First-principles data

IrCo3GeSi3 (R3) | PET-OMat-S (machine-learned potential) | lowest zone-center optical phonon frequency (negative if imaginary) 106.5 cm-1
CaRhO6I (P312), at the lattice parameters of BaRhO6I | PBEsol (remark: doubtful: two programs disagree under PBEsol) | lowest zone-center optical phonon frequency (negative if imaginary) -60.06 cm-1
RbCaH2F (P4/mmm) | r2SCAN | lowest zone-center optical phonon frequency (negative if imaginary) 71.97 cm-1 | ⟨ε_∞⟩ 2.643 | isotropically averaged refractive index n(λ → ∞) 1.626 | birefringence Δn (n_e − n_o) -0.032
Ca3InO (Pm-3m) | HSE06 | lowest zone-center optical phonon frequency (negative if imaginary) 111.0 cm-1
VRu2Cd (Fm-3m), at 10 GPa | HSE06 | lowest zone-center optical phonon frequency (negative if imaginary) 136.3 cm-1
ordered In2.5Ga0.5S4 (I-4) | PET-OMAD-S (machine-learned potential) | lowest zone-center optical phonon frequency (negative if imaginary) 33.64 cm-1
LiFe2SiP (I4mm) | PBEsol | lowest zone-center optical phonon frequency (negative if imaginary) 221.7 cm-1
TlRhF6 (R-3) | HSE06 | lowest zone-center optical phonon frequency (negative if imaginary) 122.2 cm-1